Simulation summary

| Crystal | Functional | Magnetic moment per formula unit [μB] |
|---|---|---|
| C15 GdIr2 | BEEF-vdW | 7.0 |